Calculated properties

Within DFT-r2SCAN, Hf6RbN7 (P3m1) is found to have a unit cell volume of 178.9 Å³ and a number of atoms in the cell of 14.

C2H6IN (Pbca) was studied in HSE06+D3, where its cell volume equals 1013 Å³ and its number of formula units Z equals 8.

ordered NaAgSe0.5Te0.5 (P4mm) was studied in PET-MAD-S 1.6 (machine-learned potential), where its cell volume V (6 atoms) equals 142.5 Å³.

BiTiCaNaO6 (F-43m) was studied in MACE-MPA-0 (machine-learned potential), where its cell volume equals 530.5 Å³, its number of atoms in the cell equals 40 and its volume per atom equals 13.26 Å³.

Hf2AgCuK2S6 (Amm2) was studied in PET-OMat-S (machine-learned potential), where its volume of the conventional unit cell (24 atoms) equals 539.8 Å³ and its volume per atom equals 22.49 Å³.

Within DFT-PBEsol, Al5P2As2Sb (I-4m2) is found to have a cell volume of 459.5 Å³ and a number of formula units Z of 2.

C40 molybdenum disilicide was studied in rSCAN, where its volume of the conventional unit cell equals 120.1 Å³ and its number of atoms in the cell equals 9.

RuCo5MoTa (P4/mmm) was studied in DFT-r2SCAN, where its volume of the unit cell (8 atoms) equals 95.63 Å³.

Al5N3As2 (Cm) was studied in MACE-MPA-0 (machine-learned potential) (remark: doubtful: it relaxed to a cell whose proportions differ from the given one's by over 8%), where its unit cell volume (Z = 2) equals 293.5 Å³.

Within DFT-PBEsol, PbInLi2 (Fm-3m) is found to have a unit cell volume of 321.9 Å³ and a number of atoms in the cell of 16.

Within rVV10, NbSn3S2Se6 (P3m1) (remark: doubtful: it relaxed to a cell whose proportions differ from the given one's by over 8%) is found to have a unit cell volume (12 atoms) of 292.4 Å³ and a volume per atom of 24.37 Å³.

Within DFT-r2SCAN, Cs2GeCl6 (Fm-3m) is found to have a conventional cell volume (Z = 4) of 1104 Å³ and a volume per atom of 30.67 Å³.

Within DFT-r2SCAN, Ag6OF4 (Cc) is found to have a volume of the conventional unit cell of 673.6 Å³ and a number of formula units Z of 4.

Zn2Mg3S5 (I-4m2) was studied in DFT (LDA), where its unit-cell volume equals 417.2 Å³, its number of formula units Z equals 2 and its volume per atom equals 20.86 Å³.

Within DFT-r2SCAN, Ag2Pt3Ni (P-3m1) is found to have a conventional cell volume (Z = 1) of 91.20 Å³ and a volume per atom of 15.20 Å³.

MgSnGe2N4 (Cm) was studied in DFT-PBEsol, where its unit cell volume equals 213.5 Å³, its number of formula units Z equals 2 and its volume per atom equals 13.34 Å³.